[r²SCAN] Hf3Ta3In2 [I4mm]: electronic DOS in a window of about ±0.2 eV centered on the Fermi energy = 0.656 states/eV per atom, Hill-averaged shear modulus G_H = 63.39 GPa, Young's modulus (Voigt–Reuss–Hill average) = 164.1 GPa, C11 = 248.1 GPa, C12 = 63.46 GPa, C13 = 103.2 GPa
[r²SCAN+rVV10] Pt3Se4 [R-3m, #166]: shear modulus μ = 35.6 GPa, elastic modulus = 91.0 GPa, Poisson's ratio = 0.28, theoretical density = 10.7 g/cc, inverse volume compressibility = 57.3 GPa, universal anisotropy index A^U = 1.8
[r²SCAN] Tb2RhSi3 [P6_3/mmc, #194] (remark: 4f levels left out): calculated VBM–CBM gap = 0.00 eV
[r²SCAN+rVV10] melt-quenched amorphous 19PbO·81TeO2 (remark: a learned potential made the glass): density (d) = 6.098 g/cc, Young's modulus E = 37.4 GPa, cation coordination number (mean) = 4.43, average bond length d_avg = 2.130 Å, formation energy = -1.14 eV atom⁻¹
[r²SCAN+U+rVV10 shifted to the HSE06 gap] Mg3CoCl8 [R-3m, #166]: refractive index in the long-wavelength limit = 1.73, optical dielectric constant = 3.01, optical constant n at 589 nm = 1.76, optical anisotropy Δn in the long-wavelength limit = 0.032, optical birefringence at 589 nm = 0.034, Abbe number V_d = 48
[r²SCAN+rVV10] melt-quenched amorphous Al0.86Hf0.14O1.028N0.361 (remark: a learned potential made the glass): density (d) = 4.374 g/cc, Young's modulus E = 180.701 GPa, cation coordination number (mean) = 4.606, average bond length d_avg = 1.885 Å, formation energy = -2.757 eV atom⁻¹
[r²SCAN] Ca2Ir4Ga3Ge [P-4m2]: shortest Ir–Ga distance = 2.47 Å, shortest Ir–Ge distance = 2.47 Å, shortest Ca–Ir distance = 3.17 Å
[r²SCAN+rVV10] TaCoSi [Pnma, #62]: magnetization M = 0.00 μB per atom
[r²SCAN] La3NiGe3 [C2/m, #12]: d ln μ/d ln V of the magnetic moment μ = 0.12, inverse volume compressibility = 68.0 GPa
[GGA-PBEsol] cerium tetraboride [P4/mbm, #127], (221) slab: work function Φ = 3.65 eV
[HSE] RbLuBeF6 [P2_1/m, #11]: calculated VBM–CBM gap = 9.81 eV
[r²SCAN] La5Pt2Sn [I4/mcm, #140]: shortest La–Pt distance = 3.06 Å, shortest La–Sn distance = 3.49 Å
[r²SCAN] Mg2RuGa3 [P6_3/mmc, #194]: E_f = -0.29 eV atom⁻¹
[r²SCAN shifted to the HSE06 gap] KNaRuF6 [P-31c, #163]: calculated excess of the optical onset over the energy gap = 0.07 eV, direct absorption onset at α = 10 μm⁻¹ = 6.40 eV, direct absorption coefficient at 589 nm = 0.00 per μm, photovoltaic efficiency limit of a 0.5 μm film from direct optical transitions = 2.5 %
[HSE06+SOC] BiSbTe3 [P2/m, #10]: intrinsic Seebeck coefficient at room temperature with DOS scattering = -100 μV K⁻¹, intrinsic Seebeck coefficient at 600 K with DOS scattering = -106 μV K⁻¹, intrinsic Seebeck coefficient at 900 K with DOS scattering = -100 μV K⁻¹
[r²SCAN+rVV10] C16H6AuCuF10N2 [P1, #1]: number of electrons in occupied 3d states per Cu atom = 9.7, occupied Cu 3d band centre relative to the VBM = -1.23 eV, number of electrons in occupied 5d states per Au atom = 9.5, occupied Au 5d band centre relative to the VBM = -2.44 eV, number of electrons in occupied 2p states per C atom = 2.5, occupied C 2p band centre relative to the VBM = -6.06 eV